According to DFT-r2SCAN, cubic AuPdLaCa [F-43m] has a conventional cell volume of 388.2 Å³ and a number of atoms in the cell of 16.
At the DFT-r2SCAN level, orthorhombic CrTaSi [Pnma] shows a conventional cell volume of 172.8 Å³ and a number of formula units Z of 4.
According to r2SCAN+rVV10, enargite-type copper thiophosphate has a conventional cell volume of 270.7 Å³ and a number of formula units Z of 2.
According to DFT (LDA), rock-salt vanadium monocarbide has a conventional cell volume (8 atoms) of 68.57 Å³.
At the PET-MAD-S 1.6 (machine-learned potential) level, tetragonal TiCs3F7 [P4/mbm] shows a conventional cell volume (22 atoms) of 443.6 Å³ and a volume per atom of 20.16 Å³.
At the DFT-PBE level, cubic Fe6Dy3Si2 [Im-3m] shows a conventional cell volume of 683.8 Å³, a number of atoms in the cell of 44 and a volume per atom of 15.54 Å³.
At the AM05 level, rhombohedral Au6AsPS6 [R3] shows a conventional cell volume (hexagonal axes, Z = 3) of 887.1 Å³.
According to DFT-PBEsol, tetragonal Rh2YSi2 [I4/mmm] has a conventional cell volume (Z = 2) of 159.7 Å³.